## AgHg₂AlTe₄ in I4̄2m, No. 121, N dopant on a Te site, optimal growth conditions for forming the defect
r²SCAN+rVV10 with HSE06 band edges results
formation energy with Fermi level in mid gap: 4.06 eV

## Rb₃MoN₃ in Cmcm, No. 63
r2SCAN results
distance to the next valence band: 0.00 eV